TlBi3O4Cl2 (Amm2)
functional: r²SCAN+rVV10
energy separation between the two highest valence bands: 0.81 eV

Na5CuO2Se (P4/mmm)
functional: r²SCAN
energy separation between the two highest valence bands: 0.00 eV